Calculated properties

r2SCAN with spin–orbit coupling predicts that MgZrCo (space group Cmcm, No. 63) has a m_orb(Zr) for M ∥ c of -0.001 Bohr magnetons and a m_orb(Co) for M ∥ c of 0.037 Bohr magnetons. r2SCAN with spin–orbit coupling gives TiCoRuGe (space group F-43m) a m_orb(Ru) for M ∥ c of 0.003 Bohr magnetons and a Ru orbital moment for magnetization along the a axis of 0.003 Bohr magnetons.